DFT results

Formula & Space group & Theory & Result \\
\hline
Ac2SH4 & R-3m & SevenNet-0 (machine-learned potential) & unit-cell volume (hexagonal axes) 354.5 Å³; number of formula units Z 3 \\
BaHgSn & Pnma, #62 & r²SCAN & unit-cell volume (Z = 4) 380.5 Å³ \\
FeNiSe$_{4}$ & P2$_{1}$/c, #14 & PBEsol & unit-cell volume 191.9 Å³; number of formula units Z 2 \\
SnGeO4 & Pmn21 & rigid-ion Morse (force field) & unit-cell volume 127.7 Å³; number of atoms in the cell 12 \\